| formula | space group | system | method | remark | result |
|---|---|---|---|---|---|
| LuTiO3 | Pnma | - | HSE06 | - | largest magnitude of the magnetisation integrated over one Ti-centred atomic sphere 0.68 Bohr magnetons |
| Ge with a MgSnO3 overlayer | - | - | r²SCAN | a learned potential made the glass; this method failed its lab check | mass density of the insulator 5.040 g/cm³; relative permittivity of the insulating film at optical frequencies 3.548 |
| Ba2AlS4 | P21/m | - | HSE06 | - | calculated energy band gap 0.0 eV |
| CrCoSi2 | P21 | - | r2SCAN with spin–orbit coupling | - | spin magnetization μ₀M 0.20 T |
| MgZnO2 | Cmmm | (001) biaxial strain, ε = +0.75% | GGA-PBEsol | - | lowest q = 0 optical phonon frequency ν_opt (minus sign if imaginary) 67.52 cm^-1; lattice thermal conductivity (κxx + κyy + κzz)/3 at 300 K 26.86 W/mK; Tr(κL)/3 at 300 K with zero isotopic mass variance 28.47 W/mK |
| Hf2Ta4Rh7Sb6As | P1 | (-111) surface | r²SCAN | may be polar | specific surface energy 1.8 J/m^2 |
| PbCuScSeS2 | Cmcm | - | r2SCAN shifted to the HSE06 gap | - | index of refraction for a-polarized light (589 nm) 3.65; RI at 589 nm (along b) 3.46; RI at 589 nm (along c) 3.52 |
| Mn3Fe2Sb(PO4)6 | P1 | - | r2SCAN+U | - | Vzz at the Sb nucleus 4.46 ×10²¹ V/m²; Sb-site field-gradient asymmetry parameter 0.91; magnitude of CQ(Sb) 58.5 MHz; max. NQR freq. (Sb) 15.7 MHz |